| formula | space group | method | electronic heat capacity coefficient γ [mJ/(mol K²)] |
|---|---|---|---|
| PtPdGe | P4/nmm, #129 | PBEsol+DMFT | 1.230 |